Calculated properties

Q: What does r²SCAN+rVV10 give for MgGa2Te3Se (P1, triclinic) (remark: without LO-TO splitting)?
A: The highest Γ-point phonon frequency is 276 cm-1.

Task: estimate the r²SCAN+D3(BJ) result for 1T-titanium disulphide (shear strain of +1.2% between the [1-100] and [11-20] directions) (remark: without LO-TO splitting).
Answer: highest Γ-point phonon frequency 380 cm-1

Task: estimate the MACE-MPA-0 (machine-learned potential) result for intermetallic Ti3Ru4Ta (Pmmm, orthorhombic) (remark: without LO-TO splitting).
Answer: highest Γ-point phonon frequency 274 cm-1

Q: What does MACE-MPA-0 (machine-learned potential) give for calcium manganese sulfide (Ca2MnS3) (P-3m1, trigonal) (remark: not the ground state; without LO-TO splitting)?
A: The highest Γ-point phonon frequency is 300 cm-1.

Task: estimate the WC result for BaSiN2 (I-42d, tetragonal) (remark: without LO-TO splitting).
Answer: highest Γ-point phonon frequency 947 cm-1

Task: estimate the SevenNet-l3i5 (machine-learned potential) result for ordered Ca3Sn0.5Si0.5O (P4/mmm, tetragonal) (remark: without LO-TO splitting).
Answer: highest Γ-point phonon frequency 306 cm-1

Q: What does PET-MAD-S 1.6+D3(BJ) (machine-learned potential) give for ScSbO4 (P21/c, monoclinic) (remark: without LO-TO splitting)?
A: The highest Γ-point phonon frequency is 778 cm-1.

Q: What does PET-MAD-S 1.6 (machine-learned potential) give for indium niobium chloride (InNbCl5) (Imma, orthorhombic) (remark: without LO-TO splitting)?
A: The highest Γ-point phonon frequency is 366 cm-1.